{"compound": "Mn2B (dimanganese boride)", "space_group": "I4/mcm", "method": "DFT-PBE", "unit cell volume (Z = 4) [Å³]": 106.2, "volume per atom [Å³]": 8.850}